Simulation summary

PdPtAg10 (space group C2/m) by MACE-MPA-0 (machine-learned potential) => unit cell volume 419.5 Å³, number of atoms in the cell 24
MnZr2Cl6 (space group No. 12) by r2SCAN+U => unit cell volume (18 atoms) 425.2 Å³
Zr8O3N4 (space group No. 166) by DFT (r2SCAN) => unit-cell volume (hexagonal axes, Z = 3) 577.8 Å³
VMoPt4 (space group No. 47) by PET-MAD-S 1.6 (machine-learned potential) => cell volume 88.82 Å³, number of formula units Z 1
CaB2C4 (space group No. 38) by hybrid DFT (HSE06) => volume of the unit cell 158.5 Å³, number of formula units Z 2, volume per atom 11.32 Å³
Pt2AgNiSi4 (space group No. 6) by DFT (r2SCAN) => unit cell volume 118.0 Å³, number of formula units Z 1
Ca2NiC4 (space group No. 72) by DFT (r2SCAN) => unit cell volume 392.3 Å³, number of atoms in the cell 28
CdSiN2 (space group I-42d) by LAK => unit cell volume (Z = 4) 193.2 Å³
La4IrP2F2 (space group No. 166) by DFT (r2SCAN) => unit cell volume (hexagonal axes, 27 atoms) 642.1 Å³
Zr2ZnSb3 (space group No. 115) by DFT (r2SCAN) => volume of the unit cell (6 atoms) 135.5 Å³, volume per atom 22.59 Å³
Pb2ZrSnO6 (space group P4/mmm) by DFT (r2SCAN) => unit cell volume 140.1 Å³, number of formula units Z 1
Al3BP4 (space group R3m) by CHGNet 0.3.0 (machine-learned potential) => volume of the conventional unit cell (hexagonal axes, Z = 3) 437.3 Å³, volume per atom 18.22 Å³